{"formula": "palladium diarsenide", "sg": "Pa-3", "xc": "PBE", "unit cell volume [Å³]": 224.4, "number of formula units Z": 4}
{"formula": "Hf3CoTe", "sg": "P21/m", "xc": "r2SCAN", "unit cell volume (10 atoms) [Å³]": 202.0, "volume per atom [Å³]": 20.20}
{"formula": "Ag4Ni4Bi", "sg": "I4/mmm", "xc": "PBEsol", "unit cell volume (Z = 2) [Å³]": 268.3}
{"formula": "lithium metatantalate", "sg": "Cmcm", "xc": "PBEsol", "unit cell volume [Å³]": 278.6, "number of atoms in the cell": 20}